First-principles data

Ba3Rh2Sn2 (Pbcm)
functional: r²SCAN
Ba 5d projected DOS at the Fermi level (states/eV per Ba atom): 0.36
Rh 4d projected DOS at the Fermi level (states/eV per Rh atom): 0.54
Sn 5s projected DOS at the Fermi level (states/eV per Sn atom): 0.015
Sn 5p projected DOS at the Fermi level (states/eV per Sn atom): 0.73

Rb3Ce3TiTe8 (R-3m)
functional: r2SCAN+rVV10
occupied Ti 3d band center relative to the valence band maximum: -2.59 eV
electron occupation of the 5s subshell per tellurium atom: 1.7
occupied Te 5s band center relative to the valence band maximum: -10.61 eV
electron occupation of the 5p subshell per tellurium atom: 4.7
occupied Te 5p band center relative to the valence band maximum: -2.22 eV

C12H16N6O6 (P21/c)
functional: r2SCAN+rVV10
ΔE_hull: 414 meV atom⁻¹
cohesive energy Ec: 4.55 eV per atom
calculated density: 1.61 g cm⁻³

Sr3Nb2O8 (R-3m)
functional: r²SCAN
energy spacing of the two uppermost valence bands: 0.02 eV

Ca2Rh3Cd (R-3m), at the lattice parameters of Ca2Rh3Zn
functional: r²SCAN
lowest ω_opt(Γ) (< 0 if imaginary): 73.92 1/cm

SnMo3SSe7 (P3m1)
functional: rVV10
atomic volume: 22 Å^3/atom

In3PuS6 (P21/m)
functional: r²SCAN
net magnetization: 0.5 μ_B/atom

dolomite-type SrMgC2O6, ε_biax = +1% in the (0001) plane
functional: r²SCAN
lowest ω_opt(Γ) (< 0 if imaginary): 87.64 1/cm
direction-averaged optical dielectric constant: 2.612
mean long-wavelength refractive index: 1.616
Δn (ne − no): -0.171

amorphous 46.5In2O3-42.5ZnO-11Ga2O3 (mol%)
functional: r2SCAN+rVV10
remark: a learned potential made the glass; this method failed its lab check; its conductivities tend to be low
thermal conductivity at 100 K from Allen-Feldman theory: 0.456 W/m·K
thermal conductivity at 150 K from Allen-Feldman theory: 0.592 W/m·K
thermal conductivity at 200 K from Allen-Feldman theory: 0.684 W/m·K
thermal conductivity at 250 K from Allen-Feldman theory: 0.746 W/m·K
thermal conductivity at 400 K from Allen-Feldman theory: 0.838 W/m·K
thermal conductivity at 500 K from Allen-Feldman theory: 0.864 W/m·K

Ag8GeTe6 (Pmn21)
functional: r2SCAN+rVV10
effective hole mass parallel to b: 0.55 m0
hole effective mass along [001]: 1.2 m0
a-axis hole mass mh,a: 1.4 m0

BaAg2SiSe4 (I222)
functional: HSE06 with spin–orbit coupling
600 K conductivity-to-relaxation-time ratio (undoped): 1.5e-05 ×10¹⁸ per Ω m s
900 K conductivity-to-relaxation-time ratio (undoped): 0.0015 ×10¹⁸ per Ω m s

Ti3TaN2 (Cmcm)
functional: r²SCAN
bare Drude plasma energy: 4.10 eV
unscreened plasma energy (minimum over polarisation directions): 3.08 eV
lowest volume plasmon energy Ep: 14.94 eV
solar energy absorption of an opaque layer: 45 %
luminous transmittance T_lum for a 10 nm thin film: 23 %
spectral extent of optical hyperbolicity: 0.00 eV

FeOs/SiO2 stack
functional: r2SCAN with HSE06 band edges
remark: a learned potential made the glass; doubtful
p-type barrier height: 4.644 eV

RbLiSnCl4 (P21/m)
functional: r2SCAN+rVV10
electron occupation of the 4p subshell per rubidium atom: 6.0
occupied Rb 4p band center relative to the valence band maximum: -9.35 eV
electron occupation of the 5s subshell per tin atom: 1.9
occupied Sn 5s band center relative to the valence band maximum: -4.31 eV
electron occupation of the 5p subshell per tin atom: 1.3
electron occupation of the 3p subshell per chlorine atom: 5.6

CoPd5 (Cmmm), all spins aligned parallel
functional: LDA
max. atomic spin moment ms: 2.150 μB

BiNi2BP2O10 (P21/m), temperature: 300 K
functional: r2SCAN+U
lattice thermal conductivity along the a axis within a single 100 nm grain: 2.1 W/m·K
intragrain lattice thermal conductivity along b for a grain size of 100 nm: 2.0 W/m·K
intragranular κ_lat along the c axis (grain size 100 nm): 2.4 W/m·K

Ba3Ag2Au (Cmmm)
functional: r²SCAN
bare Drude plasma energy: 4.46 eV
unscreened plasma energy (minimum over polarisation directions): 4.41 eV
lowest volume plasmon energy Ep: 8.81 eV
solar energy absorption of an opaque layer: 49 %
luminous transmittance T_lum for a 10 nm thin film: 45 %
spectral extent of optical hyperbolicity: 0.00 eV

LaTlSTe (R3m)
functional: HSE
highest zone-center phonon frequency of the computed cell: 217.3 1/cm

Ti4InSiN2 (P-6m2)
functional: r²SCAN
mean net atomic charge of Ti from Bader analysis: 1.45 e
mean net atomic charge of In from Bader analysis: -0.85 e
mean net atomic charge of Si from Bader analysis: -1.15 e
mean net atomic charge of N from Bader analysis: -1.91 e

chromium gallium carbide (Cr2GaC) (R3m), (11-20)-oriented surface, slab thickness = 8.5 Å
functional: BEEF-vdW
remark: doubtful: it includes the strain energy of another functional's geometry
surface energy per unit area: 2.2 J/m2

alpha-quartz SiO2 (P3221), C on O's site next to interstitial Li
functional: HSE
remark: the host may rearrange around Li_i(-1)
pair binding energy (isolated defects minus complex) for EF at the CBM: 1.01 eV

Ca2InAlS5 (Cmc21)
functional: r²SCAN
remark: signs depend on the cell's orientation
Pockels tensor component r23: 2.60 pm/V
Pockels tensor component r13: 1.31 pm/V
Pockels tensor component r33: 1.08 pm/V
Pockels tensor component r51: 0.26 pm/V
Pockels tensor component r42: -0.05 pm/V

SrCa2MoN4 (Pmn21)
functional: GGA-PBEsol
strong-absorption edge at α = 10 × 10⁴ cm⁻¹: 3.079 eV
extinction coefficient at 589 nm: 0.000

TaPd15Sn4 (P4/mmm)
functional: r²SCAN
average interband contribution to Im(ε) in the 800–2500 nm range: 46